Simulation summary

When the Nd-Au-Al compound NdAu2Al2 (#129) is calculated with r²SCAN, the interband ε2 (0.5 eV) is 54, the interband ε2 (0.75 eV) is 30, the interband ε2 (1 eV) is 28, the interband ε2 (1.25 eV) is 27, the interband ε2 (1.5 eV) is 18 and the interband ε2 (2 eV) is 11.

When the Ni-Ga-Al compound Ni3Ga2Al (#123) is calculated with r²SCAN, the shear modulus is 61.7 GPa, the Young's modulus is 166 GPa, the Poisson ratio is 0.34, the density is 8.00 g/cm³, the hydrostatic bulk modulus is 178 GPa and the universal anisotropy index is 3.2.

When the rubidium sodium cobalt oxide RbNa7Co2O6 (#12) is calculated with r2SCAN shifted to the HSE06 gap, the refractive index at long wavelengths is 1.74, the electronic permittivity is 3.04, the refractive index at 589 nm is 1.81, the birefringence at long wavelengths is 0.025, the birefringence at 589 nm is 0.024 and the onset of direct absorption at 1 per μm is 3.06 eV.

When AgSb (Cmcm) is calculated with r2SCAN+rVV10, the reflectance (450 nm) is 65 %, the reflectance (550 nm) is 70 %, the reflectance (633 nm) is 73 % and the reflectance (650 nm) is 74 %.

When n-type carriers in olivine-type Mg2SiS4 is calculated with HSE06 with spin–orbit coupling, the highest power factor over relaxation time (with a coefficient of at least 100 microvolt per K, 300 K) is 3.4 ×10¹⁰ W/(m K² s) and the highest power factor over relaxation time (with a coefficient of at least 100 microvolt per K, 600 K) is 14 ×10¹⁰ W/(m K² s).

When BaVO(H2PO4)(PO4)·H2O (#14) is calculated with r2SCAN+U, the mean Bader basin volume (Ba) is 24.3 Å³, the mean Bader basin volume (V) is 7.3 Å³, the mean Bader basin volume (H) is 1.4 Å³, the mean Bader basin volume (P) is 2.8 Å³ and the mean Bader basin volume (O) is 15.1 Å³.

When Na4Ag2AsP (Amm2) (at 300 K) is calculated with r²SCAN, the cubic forces at classical thermal displacements percent of harmonic is 24, the four phonon percent of heat carrying phonons scattering is 13 and the tunnelling percent of conductivity is 15.

We ran r²SCAN on Cd2STe (#122) and found that its volume is 30 Å³/atom.

When the Li-Be-Zr-Au compound LiBeZrAu (#216) is calculated with AM05+SOC, the electron effective mass is 1.07 m_e.

When Bi2GeTe4 (#166) is calculated with r2SCAN+rVV10 and r2SCAN, the strongest Raman line is 107 cm-1, the strongest Raman line percent of area is 44, the strongest Raman line efficiency is 450000 ×10⁻⁹ per cm per sr, the total Raman efficiency is 1e+06 ×10⁻⁹ per cm per sr and the mean electronic permittivity is 29.39.

When GdWO4Br (#2) is calculated with r²SCAN, the isochoric specific heat at 298 K is 0.287 J/(g K).

We ran RPA+ on HSE06's orbitals on potassium diffusion via vacancies in potassium sulfide K2S (antifluorite, -1 charge state) (remark: not checked against measurements) and found that its migration barrier (one hop, over the shortest distance, 3.70 Å) is 0.30 eV.

When LaPdSi3 (P2/m) is calculated with r²SCAN, the formation energy is -0.7 eV/atom.

When MgTeO4 (#13) is calculated with the study of doping limits (r2SCAN, against HSE06's band edges), the p-type doping limit above the valence-band top is 1.34 eV and the n-type doping limit below the conduction-band bottom is -0.57 eV.

When InAsF6 (#148) is calculated with HSE, the calculated band gap is 5.0 eV.

We ran r²SCAN on a neutral Ge vacancy in Ti4GeN2 (Cmcm) (Ge-rich) and found that its unrelaxed formation energy is 2.57 eV and its change of net moment is 0.0 μB.

We ran PBEsol+DMFT on the manganese iron boride MnFe3B4 (#25) and found that its largest lasting moment of a d shell in the paramagnet is 1.072 μB, its largest instantaneous moment of a d shell is 2.132 μB and its mass enhancement of the quasiparticles is 2.392.

When C6H12Cl4Hg2N4 (#70) is calculated with r2SCAN+rVV10, the quadrupole coupling size (Cl) is 36.7 MHz and the highest NQR line (Cl) is 18.4 MHz.

When a neutral vacant germanium site (Va_Ge) in Cu2GeSe3 (#157) (36-atom supercell) is calculated with HSE, the density of states within about 0.4 eV of the Fermi level is 0.295 states/eV per atom.

When the (100) surface plane of Nb-W-Mo compound NbW4Mo (#12) (d_slab = 7.8 Å) is calculated with HSE, the calculated band gap is 0.0 eV.

We ran DD-RSH-CAM on a magnesium substitutional on gallium (Mg_Ga) in gallium aluminum nitride GaAl7N8 (#8) (remark: further charges may be stable) and found that its zero phonon line (electron capture at charge 0) is 4.74 eV, its relaxation energy (electron capture at charge 0) is 0.89 eV, its mean phonon energy (electron capture at charge 0) is 74 meV, its lower bound on the Huang Rhys factor (electron capture at charge 0) is 12.0, its classical barrier to nonradiative capture (electron capture at charge 0) is 4.19 eV and its emission peak if radiative (electron capture at charge 0) is 3.85 eV.

We ran HSE on the (10-10) surface of CsPb(CO3)F (P-6m2) (ending in PbF over O, from the bulk band edges) and found that its surface electron affinity is 1.9 eV.

When NaBiO2 (C2/c) is calculated with HSE, the calculated least direct gap is 1.97 eV.

We ran HSE on Sr2MgZn (R3m) and found that its lowest optical phonon at the zone centre (negative if imaginary) is 70.85 cm⁻¹.